Within DFT (PBE), TiSiC2 (space group P-4m2) (-3% biaxial strain in the (110) plane, other dimensions held) is found to have a strain energy of 29.01 meV/atom and a direction-averaged in-plane stress σ$_{ip}$ (positive for tension) of -13.95 GPa.

AlN (aluminium nitride) (under uniaxial strain of +2.4% in the [1-100] direction, other dimensions fixed) was studied in DFT (r2SCAN), where its strain energy equals 7.251 meV/atom and its σ (uniaxial, tension positive) equals 9.539 GPa.